{"compound": "GaPd8Se2", "space_group": "P-1", "method": "r²SCAN", "formation energy per atom [eV atom⁻¹]": -0.29}
{"compound": "Mg5Si3", "space_group": "I4/mcm", "method": "GGA-PBEsol", "formation energy per atom [eV atom⁻¹]": -0.08}
{"compound": "ZnHg3Se4", "space_group": "I-42m", "method": "DFT-LDA", "remark": "doubtful: it includes the strain energy of another functional's geometry", "formation energy per atom [eV atom⁻¹]": -0.30}
{"compound": "Pd5Rh4", "space_group": "I4/mmm", "method": "PET-OMat-S (machine-learned potential)", "formation energy per atom [eV atom⁻¹]": 0.08}
{"compound": "AlZn2Pt", "space_group": "P63/mmc", "method": "r²SCAN", "formation energy per atom [eV atom⁻¹]": -0.58}
{"compound": "Pt7Rh5", "space_group": "P-1", "method": "r²SCAN", "formation energy per atom [eV atom⁻¹]": -0.02}
{"compound": "Ca2Si3O8", "space_group": "C2/m", "method": "vdW-DF", "remark": "doubtful: it includes the strain energy of another functional's geometry", "formation energy per atom [eV atom⁻¹]": -2.87}
{"compound": "B5P3AsSb", "space_group": "R3m", "method": "r²SCAN", "formation energy per atom [eV atom⁻¹]": -0.14}
{"compound": "CrV2S4", "space_group": "C2/m", "method": "r²SCAN", "formation energy per atom [eV atom⁻¹]": -1.21}
{"compound": "ThLa4N5", "space_group": "I4/m", "method": "r²SCAN", "formation energy per atom [eV atom⁻¹]": -1.62}
{"compound": "Sn2Pd9Ni", "space_group": "P-3m1", "method": "r²SCAN", "formation energy per atom [eV atom⁻¹]": -0.31}
{"compound": "Sn2AuMg8", "space_group": "Immm", "method": "r²SCAN", "formation energy per atom [eV atom⁻¹]": -0.21}
{"compound": "Ag5Sc", "space_group": "F-43m", "method": "MS-PBEl", "remark": "doubtful: it includes the strain energy of another functional's geometry", "formation energy per atom [eV atom⁻¹]": -0.11}
{"compound": "CoMg2Sc2", "space_group": "I4/mmm", "method": "r2SCAN+rVV10", "formation energy per atom [eV atom⁻¹]": -0.18}
{"compound": "MnCr3Hf2", "space_group": "R-3m", "method": "AM05", "formation energy per atom [eV atom⁻¹]": -0.16}
{"compound": "LuSmO3", "space_group": "Pnma", "method": "r2SCAN+rVV10", "formation energy per atom [eV atom⁻¹]": -3.82}